Computed values

crystal & symmetry & case & functional & remark & result \\
\hline
In2Ge2O7 & #227 & - & DFT (r2SCAN) & - & lattice mismatch strain on 4H-SiC(0001) (best symmetry-preserving match) 10.6 %; lattice mismatch strain on 4H-SiC(0001) (best simple match that preserves symmetry) 10.6 %; misfit strain for the best simple match to 4H-SiC(0001) 10.6 % \\
Si20.9Ca9.9Ge5.9O63.4 glass & - & - & r2SCAN with HSE06's shift & a learned potential made the glass & calculated E_Tauc 5.788 eV; refractive index at a wavelength of 633 nm 1.593 \\
MgZnIn & #189 & - & hybrid DFT (HSE06) & - & frequency of the lowest Γ-point optical mode (negative values denote imaginary frequencies) 61.71 cm-1 \\
PtxPd1−xS (x = 0.25) & #84 & disordered solid solution & DFT (r2SCAN) & - & mixing energy per atom (ΔE_mix) -2.3 meV per atom; regular-solution interaction parameter -0.025 eV per shared site; calculated density 7.69 g/cm³; deviation from Vegard's law, (V − V_Vegard)/V_Vegard 0.1 % \\